{"formula": "gamma-indium monoselenide", "xc": "PBEsol+D3", "cell volume V (hexagonal axes) [Å³]": 333.2, "number of formula units Z": 6, "volume per atom [Å³]": 27.77}
{"formula": "orthorhombic Co2 Ge1 Si1 V1", "sg": "Cmcm", "xc": "PET-OMat-S (machine-learned potential)", "cell volume V (20 atoms) [Å³]": 262.4, "volume per atom [Å³]": 13.12}
{"formula": "orthorhombic N5 Ta1 Ti2 V1 Zr1", "sg": "Imm2", "xc": "DFT (PBE)", "cell volume V (20 atoms) [Å³]": 205.5}
{"formula": "rock-salt ZrN", "sg": "Fm-3m", "xc": "r2SCAN meta-GGA", "cell volume V [Å³]": 96.48, "number of formula units Z": 4, "volume per atom [Å³]": 12.06}
{"formula": "hexagonal In1 La1 Ni1", "sg": "P-62m", "xc": "r2SCAN meta-GGA", "cell volume V (9 atoms) [Å³]": 201.2}
{"formula": "tetragonal Bi3 O1 Sr5", "sg": "I4/mcm", "xc": "r2SCAN+rVV10", "cell volume V (Z = 4) [Å³]": 1191, "volume per atom [Å³]": 33.07}
{"formula": "MgTe", "sg": "F-43m", "xc": "PET-OMAD-S (machine-learned potential)", "cell volume V (Z = 4) [Å³]": 266.8}
{"formula": "orthorhombic Au2 Nb1", "sg": "Immm", "xc": "r2SCAN meta-GGA", "cell volume V (Z = 2) [Å³]": 103.5}